DFT results

Compound, Space group, System, Functional, Remark, Result
Cu₂LuO₄, "I4₁/a, no. 88", uniaxial [001] strain of -2%, PBEsol+DMFT, -, electronic specific heat coefficient 21.924 mJ/(mol K²)
Cr2TaHfC4, P2/m, -, PBEsol+DMFT, not the ground state, electronic specific heat coefficient 47.888 mJ/(mol K²)
CdInPS, P3m1, -, "r2SCAN, harmonic, at constant volume", -, "constant-volume heat capacity at 298 K (r2SCAN, harmonic approximation) 91.6 J/(mol K)"
"As–Sb–Se glass (50 at.% As, 14 at.% Sb and 36 at.% Se)", -, -, r2SCAN+rVV10, a learned potential made the glass, vibrational entropy at 300 K 5.02 k_B per atom; phonon zero-point energy 25.6 meV per atom
Pt₃Ni, "C2/m, no. 12", -, r²SCAN, -, E_hull 22 meV per atom; E_coh 5.50 eV per atom; N(EF) 0.86 per eV per atom; bare Sommerfeld coefficient 8.08 mJ/(mol K²); crystallographic density Dx 18.56 g/cc; energy of formation including the spin-orbit interaction -0.069 eV per atom
Rh₃PtCo₄, "R3m, no. 160", -, PBEsol+DMFT, -, electronic specific heat coefficient 101.92 mJ/(mol K²)
ZnAuTiMg, "F-43m, no. 216", -, PBEsol+DMFT, -, electronic specific heat coefficient 6.484 mJ/(mol K²)
AuBa, "Cmcm, no. 63", -, r²SCAN, -, E_hull 0.0 meV per atom; E_coh 3.52 eV per atom; N(EF) 0.74 per eV per atom; bare Sommerfeld coefficient 3.48 mJ/(mol K²); crystallographic density Dx 8.23 g/cc; energy of formation including the spin-orbit interaction -0.777 eV per atom
IrFe₃Sc₂, "R-3m, no. 166", -, r²SCAN, -, E_hull 0.0 meV per atom; E_coh 5.34 eV per atom; N(EF) 0.38 per eV per atom; bare Sommerfeld coefficient 5.40 mJ/(mol K²); crystallographic density Dx 8.15 g/cc; energy of formation including the spin-orbit interaction -0.480 eV per atom
Sc2AgIn3, Pmm2, -, r²SCAN, -, E_hull 41 meV per atom; E_coh 3.42 eV per atom; N(EF) 0.56 per eV per atom; bare Sommerfeld coefficient 7.98 mJ/(mol K²); crystallographic density Dx 6.87 g/cc
Mg₂SrBaF₈, "I-4, no. 82", -, r²SCAN, -, 50 K vibrational entropy 35 J/(mol K); 100 K vibrational entropy 106 J/(mol K); 200 K vibrational entropy 235 J/(mol K); 298 K vibrational entropy 332 J/(mol K); 600 K vibrational entropy 524 J/(mol K); 1000 K vibrational entropy 673 J/(mol K)
Co₃Ge₂, "P-6m2, no. 187", -, r²SCAN, -, E_hull 104 meV per atom; E_coh 4.37 eV per atom; N(EF) 0.89 per eV per atom; bare Sommerfeld coefficient 10.50 mJ/(mol K²); crystallographic density Dx 8.34 g/cc
AuAl alloyed with Pd at 3 of 12 Au positions, -, -, r²SCAN, -, volume change on formation from the elements 2.10 %; formation energy (E_form) -0.519 eV/atom; signed distance to the convex hull of competing phases (negative if stable) 0.018 eV/atom
Zn₄Rh₅Fe, "P4/mmm, no. 123", -, r²SCAN, -, E_hull 1 meV per atom; E_coh 4.20 eV per atom; N(EF) 0.36 per eV per atom; bare Sommerfeld coefficient 8.6 mJ/(mol K²); crystallographic density Dx 10.38 g/cc
IrPd5, P-6m2, -, r²SCAN, -, E_hull 83 meV per atom; E_coh 4.52 eV per atom; N(EF) 1.26 per eV per atom; bare Sommerfeld coefficient 17.88 mJ/(mol K²); crystallographic density Dx 13.48 g/cc; energy of formation including the spin-orbit interaction 0.075 eV per atom
LaPdIn2, Cmcm, -, r²SCAN, -, E_hull 4 meV per atom; E_coh 3.98 eV per atom; N(EF) 0.77 per eV per atom; bare Sommerfeld coefficient 7.28 mJ/(mol K²); crystallographic density Dx 8.26 g/cc
germanium tellurium oxide glass (Ge/(Ge+Te) = 0.1), -, -, r2SCAN+rVV10, a learned potential made the glass, vibrational entropy at 300 K 2.84 k_B per atom; phonon zero-point energy 62.7 meV per atom
PdLaSrGe₂, "C2/m, no. 12", -, r²SCAN, -, E_hull 20 meV per atom; E_coh 4.40 eV per atom; N(EF) 0.54 per eV per atom; bare Sommerfeld coefficient 6.35 mJ/(mol K²); crystallographic density Dx 6.37 g/cc
Ni₂Pt₄Co₃, -, "(100)-oriented slab, ~8 Å thick, indexed on the ordered crystal's axes", PBEsol+DMFT, -, electronic specific heat coefficient 200.70 mJ/(mol K²)
L21 InCu₂Sm, -, -, r²SCAN, -, E_hull 24 meV per atom; N(EF) 0.32 per eV per atom; bare Sommerfeld coefficient 3.04 mJ/(mol K²); crystallographic density Dx 8.78 g/cc
MoV₂Nb₃, "Cmmm, no. 65", -, r²SCAN, -, E_hull 55 meV per atom; E_coh 5.74 eV per atom; N(EF) 0.88 per eV per atom; bare Sommerfeld coefficient 12.42 mJ/(mol K²); crystallographic density Dx 8.08 g/cc
SnPt₃Sc₂, "P-3m1, no. 164", -, r²SCAN, -, E_hull 91 meV per atom; E_coh 5.80 eV per atom; N(EF) 0.47 per eV per atom; bare Sommerfeld coefficient 6.60 mJ/(mol K²); crystallographic density Dx 12.34 g/cc; energy of formation including the spin-orbit interaction -1.032 eV per atom
SnVW₂S₈, "Imm2, no. 44", "(010) biaxial strain, ε = -2.25%", PBEsol+DMFT, -, electronic specific heat coefficient 39.59 mJ/(mol K²)
Ca₃Mg₂FeC₆O₁₈, "P-1, no. 2", -, r2SCAN+U, -, isochoric molar heat capacity at 50 K 63 J/(mol K); isochoric molar heat capacity at 100 K 204 J/(mol K); isochoric molar heat capacity at 200 K 372 J/(mol K); isochoric molar heat capacity at 298 K 465 J/(mol K); isochoric molar heat capacity at 600 K 618 J/(mol K); isochoric molar heat capacity at 1000 K 690 J/(mol K)
MoO2F2, R3c, -, "a learned potential, harmonic, at constant volume, on a structure that the potential relaxed and DFT didn't", -, "lattice specific heat Cv at 298 K (harmonic phonons, ML potential) 92.5 J/(mol K)"
SnCa₂Ge₂, "P4/mbm, no. 127", -, r²SCAN, -, E_hull 19 meV per atom; E_coh 3.65 eV per atom; N(EF) 0.39 per eV per atom; bare Sommerfeld coefficient 4.55 mJ/(mol K²); crystallographic density Dx 4.66 g/cc; energy of formation including the spin-orbit interaction -0.617 eV per atom
IrRu₅CrTi, "Amm2, no. 38", under 16 GPa pressure, PBEsol+DMFT, -, electronic specific heat coefficient 21.280 mJ/(mol K²)
FeSc₅, "C2/m, no. 12", "(100) slab, 15.3 Å thin film", PBEsol+DMFT, -, electronic specific heat coefficient 22.572 mJ/(mol K²)
TiSc₂O, "P6₃/mmc, no. 194", "+2% (0001) biaxial strain, out-of-plane dimension fixed", PBEsol+DMFT, -, electronic specific heat coefficient 9.864 mJ/(mol K²)
Nb14WPt, Cmmm, -, r²SCAN, -, E_hull 18 meV per atom; E_coh 6.60 eV per atom; N(EF) 0.90 per eV per atom; bare Sommerfeld coefficient 33.8 mJ/(mol K²); crystallographic density Dx 9.91 g/cc; energy of formation including the spin-orbit interaction -0.114 eV per atom
HfY₃Li₃S₈, "R-3m, no. 166", -, r²SCAN, -, isochoric molar heat capacity at 50 K 72 J/(mol K); isochoric molar heat capacity at 100 K 198 J/(mol K); isochoric molar heat capacity at 200 K 310 J/(mol K); isochoric molar heat capacity at 298 K 344 J/(mol K); isochoric molar heat capacity at 600 K 366 J/(mol K); isochoric molar heat capacity at 1000 K 370 J/(mol K)
ZnNiPtZr, "Imm2, no. 44", -, PBEsol+DMFT, -, electronic specific heat coefficient 7.184 mJ/(mol K²)